Computed values

[r²SCAN] FeGe2 [Fm-3m]: energy above hull = 244 meV/atom, cohesive energy = 3.93 eV/atom, states at Fermi level = 0.53 per eV per atom, unenhanced Sommerfeld coefficient = 3.72 mJ/(mol K²), density = 6.92 g/cm³ [measured: FeGe2 (tetragonal, I4/mcm): density = 7.7 g/cm³]